| compound | symmetry | method | result |
|---|---|---|---|
| TlY3Zn2 | P-3m1 | optB88-vdW | volume of the conventional unit cell 144.4 Å³; number of formula units Z 1; volume per atom 24.07 Å³ |
| Sc5Se4S | R-3m | r2SCAN+rVV10 | volume of the conventional unit cell (hexagonal axes, 30 atoms) 588.0 Å³ |